First-principles data

* Cl2NNa5 (R-3m, #166): vdW-DF3-opt2 conventional cell volume (hexagonal axes) 505.2 Å³, number of formula units Z 3
* La2PdGe2 (C2/m): r2SCAN meta-GGA conventional cell volume (20 atoms) 495.8 Å³, volume per atom 24.79 Å³
* As2CdSn (Fdd2, #43): DFT (PBEsol) conventional cell volume 896.8 Å³, number of atoms in the cell 32
* SnZnSe2 (P3m1): rev-vdW-DF2 conventional cell volume (8 atoms) 223.4 Å³
* PdCu5Au6 (Cmmm): r2SCAN meta-GGA conventional cell volume (24 atoms) 356.2 Å³, volume per atom 14.84 Å³
* Ag2AuBi6Pd (P2, #3): DFT (PBEsol) conventional cell volume 255.6 Å³, number of formula units Z 1
* BaOsSi (P4/nmm, #129): optB86b-vdW conventional cell volume (Z = 2) 150.0 Å³
* Sn6SiO8 (F-43m): MS0 conventional cell volume (60 atoms) 1087 Å³
* Br2GeH3N (Cm, #8): r2SCAN+D4 conventional cell volume (Z = 2) 264.6 Å³
* Hf3As4 (I-43d): PET-OMat-S (machine-learned potential) conventional cell volume (Z = 4) 540.3 Å³
* Mg2ZrO4 (Imma): rigid-ion Morse (force field) conventional cell volume (Z = 4) 336.5 Å³
* Mo3P (I-42m, #121): DFT (PBEsol) conventional cell volume 455.7 Å³, number of atoms in the cell 32
* Ac2Pd6Si (Pmmn): DFT-LDA conventional cell volume 333.4 Å³, number of atoms in the cell 18, volume per atom 18.52 Å³
* SrCaSbI (R3m): HSE06 hybrid DFT conventional cell volume (hexagonal axes, 12 atoms) 453.9 Å³, volume per atom 37.82 Å³
* AgAl2PSSe (C2, #5): HSE06 hybrid DFT conventional cell volume 1324 Å³, number of atoms in the cell 60
* Ag2BaTe2 (Pnma, #62): r2SCAN+rVV10 conventional cell volume 593.6 Å³, number of atoms in the cell 20
* PbS2Zn (R3m, #160): DFT (PBE) conventional cell volume (hexagonal axes, 24 atoms) 640.4 Å³
* PtTaTiW (F-43m, #216): DFT-LDA conventional cell volume (Z = 4) 247.6 Å³, volume per atom 15.47 Å³
* B4Co19Si8 (C2, #5): r2SCAN meta-GGA conventional cell volume 613.2 Å³, number of formula units Z 2, volume per atom 9.890 Å³
* As2Cs3In (Ibam, #72): r2SCAN+rVV10 conventional cell volume (24 atoms) 944.9 Å³
* Ag2CdSeSiTe3 (Cm, #8): r2SCAN meta-GGA conventional cell volume (16 atoms) 480.0 Å³
* ordered Hf0.5Zr0.5O2 (R-3m, #166): DFT (PBEsol) conventional cell volume (hexagonal axes) 384.9 Å³, number of atoms in the cell 36
* GeNb8O48Pb16Ti3Zn4 (Cm, #8): r2SCAN meta-GGA conventional cell volume (Z = 2) 2168 Å³
* MgPb4S5 (R-3m, #166): HSE06 hybrid DFT conventional cell volume (hexagonal axes) 741.8 Å³, number of formula units Z 3